Simulation summary

1. Fm-3m MgO(100) with a F-43m InP(100) overlayer: r2SCAN+rVV10 with HSE06 band edges valence offset (film less substrate) 2.35 eV, conduction offset (film less substrate) -2.96 eV